Compound	Space group	Case	Method	Remark	Result	experimental value
MgAl₂B₂₈	#1	-	DFT-r2SCAN	-	distance to the next valence band 0.07 eV	-
IrRhHgGa	#216	-	DFT-PBEsol	-	lowest optical phonon at the zone centre (negative if imaginary) 120.1 cm⁻¹	-
La₂CoCuN	#123	-	DFT-r2SCAN	-	reflectance (450 nm) 46 %; reflectance (550 nm) 51 %; reflectance (633 nm) 52 %; reflectance (650 nm) 51 %	-
LaAl	#63	-	r²SCAN+rVV10	-	density 5.25 g/cm³; energy above competing phases -21 meV/atom; cohesive energy 4.45 eV/atom; states at Fermi level 0.35 per eV per atom	density = 5.145 g/cm³ (X-ray density)
itsiite (Ba₂CaSi₄B₂O₁₄)	-	at 600 K	DFT-r2SCAN	-	frequency below which heat is carried in 100 nm grains (50%) 80 cm-1; frequency below which heat is carried in 100 nm grains (90%) 562 cm-1	-
SnGe₃O₈(100)	#113	-	DFT-r2SCAN	-	surface energy 1.15 J/m²	-
NaCuIn₂Te₄	#82	-	r²SCAN+rVV10	-	energy above hull 49 meV/atom; cohesive energy 3.05 eV/atom; density 5.14 g/cm³; formation energy with spin-orbit coupling -0.477 eV/atom	-
disodium tetrasulfide (NaS₂)	#122	F_S defect, site 16e at 0.03 0.25 0.3, in the growth that favours it most	r²SCAN with HSE06 band edges	further charges may be stable	formation energy with Fermi level in mid gap 0.88 eV	-
Pd₅Zn₂In₂(0001)	#164	-	DFT-r2SCAN	-	surface energy 0.94 J/m²	-
SiSb₂	#55	-	r²SCAN+rVV10	-	nearest neighbours (Si–Sb) 2.57 Å	-
Y₄Ru₂CuZn	#166	-	DFT-r2SCAN	-	permittivity at 633 nm (ε1) -1.5; permittivity at 633 nm (ε2) 14	-
K3Na(SeO3)2	P-3m1	-	DFT-r2SCAN	-	bulk modulus 33 GPa	-
MgCd2Nd	Fm-3m	-	DFT-PBEsol	-	volume 23.7 Å³ per atom	-
C₁₄H₁₆MnN₂O₆	#14	-	r²SCAN+rVV10	-	hole mass within layers 26 m_e; hole density of states mass 12 m_e; effective density of valence states at 300 K 1.1e+21 per cm³; distance to the next valence band of its spin 0.00 eV; distance to the valence top of the other spin 2.04 eV	-
RbMgCo2Br8	P-1	-	DFT-HSE06	-	sizes of the largest moments within atomic spheres (Co) 2.67 μB; sizes of the largest moments within atomic spheres (Br) 0.25 μB	-
K₃RuO₃	#136	-	DFT-r2SCAN	-	volume 19.8 Å³ per atom	-